Calculated properties

r2SCAN with spin-orbit coupling gives Nb2Pt3Sn3 (space group R3m, No. 160) an average spin splitting at the Fermi level (r2SCAN) of 75 meV.
r2SCAN predicts that Ba2ScNbO6 (space group R-3m, No. 166) has a calculated band gap of 2.85 eV.
PBE predicts that Hf3SnO8 (space group Pmm2, No. 25) (+2% uniaxial strain along [100]) has a strain energy of 2.323 meV per atom and an applied uniaxial stress (σ > 0 for tension) of 3.334 GPa.
r2SCAN, from the optical spectrum gives YIrP (space group I41md, No. 109) an intraband plasma energy ħω_p of 3.83 eV.